Simulation summary

Compound; Symmetry; Functional; Remark; Result
diamond cubic Si; -; GGA-PBEsol; -; "cell volume V 160.2 Å³; number of atoms in the cell 8"
BaCe2ZnN4; Cmcm, #63; r²SCAN; -; cell volume V (Z = 4) 519.0 Å³
Bi2Se3; C2/m; rev-vdW-DF2; -; "cell volume V 290.4 Å³; number of formula units Z 2"
Zr3Ti3Ga2P; P-62m; r2SCAN+SOC; -; "cell volume V (9 atoms) 160.3 Å³; volume per atom 17.81 Å³"
AcZrO2N; Pc, #7; r²SCAN; -; cell volume V (Z = 4) 296.4 Å³
W2CoNiSi2; Amm2; r²SCAN; -; cell volume V (Z = 4) 289.0 Å³
Cs2TlIrCl6; Fm-3m, #225; DFT-LDA; -; "cell volume V (40 atoms) 1107 Å³; volume per atom 27.67 Å³"
Sr2Ir2Ga2B; C2/m, #12; r²SCAN; -; "cell volume V 293.7 Å³; number of formula units Z 2"
InGaAl2Sb3As; Cm, #8; r²SCAN; -; "cell volume V 462.9 Å³; number of atoms in the cell 16"
double perovskite Rb2AgSbCl6; -; r2SCAN+rVV10; -; cell volume V (40 atoms) 1172 Å³
MnNiTi2O6; R3, #146; PET-OMat-S (machine-learned potential); not the ground state; "cell volume V (hexagonal axes, Z = 3) 324.0 Å³; volume per atom 10.80 Å³"
Ca2Zn3Al6; P-62m, #189; r²SCAN; -; "cell volume V 215.4 Å³; number of formula units Z 1"
NaScTe2; P6_3/mmc, #194; r²SCAN; -; "cell volume V 235.7 Å³; number of formula units Z 2"
Cs2AgSbCl6 double perovskite; Fm-3m; r²SCAN; -; "cell volume V 1230 Å³; number of formula units Z 4"
zinc-blende InSb; F-43m, #216; PET-MAD-S 1.6 (machine-learned potential); -; cell volume V (8 atoms) 279.8 Å³
In3Ag5O4; C2/m, #12; GGA-PBEsol; doubtful: it relaxed to a cell whose proportions differ from the given one's by over 8%; cell volume V (Z = 2) 453.9 Å³
TiTaMo2; Fm-3m, #225; r²SCAN; -; "cell volume V 259.0 Å³; number of formula units Z 4"
Co4Ga3Sn; R-3m, #166; r²SCAN; -; cell volume V (hexagonal axes, Z = 3) 302.2 Å³
MgBi2ZrO6; R-3, #148; DFT-LDA; -; cell volume V (hexagonal axes, 30 atoms) 394.5 Å³
ZnInGaSe3S; P1, #1; r2SCAN+rVV10; -; "cell volume V 172.8 Å³; number of atoms in the cell 7"
HfGeO4; P-4m2, #115; MACE-MPA-0 (machine-learned potential); -; cell volume V (Z = 1) 64.71 Å³
Ho3WO7; C2221; r2SCAN+U; -; "cell volume V 565.8 Å³; number of formula units Z 4"
orthorhombic PbHfO3; Pbam, #55; revPBE; -; "cell volume V 591.2 Å³; number of atoms in the cell 40"
La2O2Se; P-3m1; GGA-PBEsol; -; "cell volume V 100.5 Å³; number of atoms in the cell 5"